Q: What does DFT-r2SCAN give for ZrSe2 [P21/m]?
A: The rms atomic displacement of zirconium per Cartesian direction at 0 K is 0.039 Å and the rms atomic displacement of selenium per Cartesian direction at 0 K is 0.041 Å.

Task: estimate the DFT-r2SCAN result for Na5Ho4Si4O16F [I-4].
Answer: rms atomic displacement of sodium per Cartesian direction at 0 K 0.069 Å, rms atomic displacement of holmium per Cartesian direction at 0 K 0.030 Å, rms atomic displacement of silicon per Cartesian direction at 0 K 0.040 Å, rms atomic displacement of oxygen per Cartesian direction at 0 K 0.057 Å and rms atomic displacement of fluorine per Cartesian direction at 0 K 0.062 Å

Q: What does DFT-r2SCAN give for CaLuO(BO$_{3}$) [Pnma]?
A: The rms atomic displacement of calcium per Cartesian direction at 0 K is 0.046 Å, the rms atomic displacement of lutetium per Cartesian direction at 0 K is 0.030 Å, the rms atomic displacement of boron per Cartesian direction at 0 K is 0.052 Å and the rms atomic displacement of oxygen per Cartesian direction at 0 K is 0.057 Å.

Task: estimate the r²SCAN+U result for CaNi$_{2}$Fe(PO$_{4}$)$_{3}$ [Imma].
Answer: rms atomic displacement of calcium per Cartesian direction at 0 K 0.057 Å, rms atomic displacement of nickel per Cartesian direction at 0 K 0.039 Å, rms atomic displacement of iron per Cartesian direction at 0 K 0.038 Å, rms atomic displacement of phosphorus per Cartesian direction at 0 K 0.039 Å and rms atomic displacement of oxygen per Cartesian direction at 0 K 0.055 Å

Q: What does DFT-r2SCAN give for BiBO$_{3}$ [P2$_{1}$/c]?
A: The rms atomic displacement of bismuth per Cartesian direction at 0 K is 0.032 Å, the rms atomic displacement of boron per Cartesian direction at 0 K is 0.054 Å and the rms atomic displacement of oxygen per Cartesian direction at 0 K is 0.063 Å.

Q: What does r²SCAN+U+rVV10 give for Cr$_{2}$O$_{5}$ [Pmmn]?
A: The rms atomic displacement of chromium per Cartesian direction at 0 K is 0.040 Å and the rms atomic displacement of oxygen per Cartesian direction at 0 K is 0.063 Å.

Task: estimate the r²SCAN+U result for rhodonite (MnSiO$_{3}$).
Answer: rms atomic displacement of manganese per Cartesian direction at 0 K 0.046 Å, rms atomic displacement of silicon per Cartesian direction at 0 K 0.042 Å and rms atomic displacement of oxygen per Cartesian direction at 0 K 0.058 Å

Q: What does DFT-r2SCAN give for MgBe$_{2}$P$_{2}$ [P-3m1]?
A: The rms atomic displacement of magnesium per Cartesian direction at 0 K is 0.060 Å, the rms atomic displacement of beryllium per Cartesian direction at 0 K is 0.070 Å and the rms atomic displacement of phosphorus per Cartesian direction at 0 K is 0.047 Å.